Computed values

[PBEsol+DMFT] TiPb2S3Se3 [P3m1, #156]: electronic specific heat coefficient = 2.457 mJ/(mol K²)
[PBEsol+DMFT] V5FeC2 [Pmn2_1, #31]: electronic specific heat coefficient = 29.312 mJ/(mol K²)
[PBEsol+DMFT] NbWIr6 [P-6m2, #187], (1,1) superlattice: electronic specific heat coefficient = 8.280 mJ/(mol K²)
[PBEsol+DMFT] Co3Si [Fm-3m, #225]: electronic specific heat coefficient = 96.96 mJ/(mol K²)
[PBEsol+DMFT] FeIr9Cu2 [P4/mmm, #123]: electronic specific heat coefficient = 38.14 mJ/(mol K²)
[PBEsol+DMFT] A15 trivanadium silicide (V3Si) [Pm-3n, #223]: electronic specific heat coefficient = 24.548 mJ/(mol K²) [experiment: Sommerfeld coefficient = 55.6 mJ/(mol K²) (A15)]
[PBEsol+DMFT] Pd5Ge [C2/m]: electronic specific heat coefficient = 6.036 mJ/(mol K²)
[PBEsol+DMFT] TiPtS2Se2 [P-3m1, #164], external pressure of 6 GPa: electronic specific heat coefficient = 4.344 mJ/(mol K²)